## LiAgZnSiSe4 in I-4, #82
PET-MAD-S 1.6+D3(BJ) (machine-learned potential) results
conventional cell volume (Z = 2): 364.1 Å³